Calculated properties

formula; symmetry; method; result
LiAg2SO4F; P-42m, tetragonal; MS-B86bl; "conventional cell volume (Z = 1) 122.1 Å³; volume per atom 13.57 Å³"
ZrGaIn2; I4/mmm, tetragonal; DFT-LDA; "unit cell volume (Z = 2) 155.0 Å³; volume per atom 19.37 Å³"
Al3InAs4; P-43m, cubic; r2SCAN meta-GGA; "volume of the unit cell 193.0 Å³; number of formula units Z 1"
Ti3MoSi4; Cmc21, orthorhombic; r2SCAN meta-GGA; unit-cell volume (Z = 4) 463.3 Å³
B6Ge; R-3m, rhombohedral; HISS; "cell volume V (hexagonal axes) 393.7 Å³; number of formula units Z 6; volume per atom 9.375 Å³"
anti-CdI2-type dititanium oxide; -; MACE-MPA-0 (machine-learned potential); volume of the unit cell (3 atoms) 36.46 Å³
Hf2Mn; I4/mmm; DFT (PBEsol); "conventional cell volume 103.2 Å³; number of atoms in the cell 6"
silver antimony selenide; P3m1, trigonal; DFT-LDA; "cell volume 112.0 Å³; number of formula units Z 1"
Sr2PdAl6; P-3m1, trigonal; r2SCAN meta-GGA; "unit cell volume (Z = 1) 190.8 Å³; volume per atom 21.20 Å³"
PbZnTe2; P3m1, trigonal; r2SCAN meta-GGA; unit cell volume (8 atoms) 291.1 Å³
Cd2SSe; P3m1; DFT (PBE); "unit cell volume 111.9 Å³; number of formula units Z 1"
NiAs-type PtSn; P63/mmc, hexagonal; revPBE; unit cell volume (4 atoms) 84.80 Å³